{"compound": "Cu5Au4Zn3", "space_group": "P321", "method": "DFT (LDA)", "volume of the conventional unit cell [Å³]": 162.8, "number of atoms in the cell": 12}
{"compound": "Hf8C2N3", "space_group": "C2/m", "method": "DFT-r2SCAN", "conventional cell volume [Å³]": 378.8, "number of atoms in the cell": 26, "volume per atom [Å³]": 14.57}